Simulation summary

Pd7Zn (space group Fm-3m)
functional: PBEsol
intrinsic resistivity at 300 K: 9 μΩ·cm

Cl9Cu2MgRb3 (space group P-3m1)
functional: r2SCAN
conduction-band effective mass: 1.10 m_e

CsI3Zn (space group Cmc2_1)
functional: r2SCAN+rVV10
absolute value of the nuclear quadrupole coupling constant of zinc: 8.23 MHz
Zn NQR frequency ν_NQR (highest line): 2.41 MHz

ZnBr2 (zinc(II) bromide) (space group I4_1/acd), substitutional selenium on the bromine site (Se(Br)), 32g site at (0.01, -0.0, 0.88), under growth conditions most favorable to the defect
functional: r2SCAN+rVV10 with HSE06 band edges
formation energy (charge +1, Fermi level at VBM): 0.58 eV
formation energy (charge 0, Fermi level at VBM): 1.45 eV
formation energy (charge -1, Fermi level at VBM): 3.81 eV